Formula  Space group  Functional  Conventional cell volume [Å³]  Number of formula units Z
PdNb2Se6  C2/m  rVV10  413.1  2